Compound; Symmetry; Method; Volume per atom [Å³ per atom]
PbCu2SiSe2Te2; #5; r2SCAN meta-GGA; 26.0
MgAl2Se4; #62; r²SCAN+rVV10; 22.3
HfTaV4; #216; DFT (PBEsol); 15.1
ScTiFe4; #216; MACE-MPA-0 (machine-learned potential); 13.7
ScSn2TaO6; #225; MACE-MPA-0 (machine-learned potential); 13.6
Fr3RbHg2F9; #164; r2SCAN meta-GGA; 21.2
CaAgGe2; #11; r2SCAN meta-GGA; 21.2
Nb4CN; P-3m1; r2SCAN meta-GGA; 13.9
Sc4ZrNi5; #123; DFT (PBEsol); 15.4
Mg2Co; #70; r2SCAN meta-GGA; 17.1
Hf2Te; P4/nmm; r²SCAN+D3; 24.3
arsenopyrite-type FeAsSe; -; r2SCAN meta-GGA; 15.7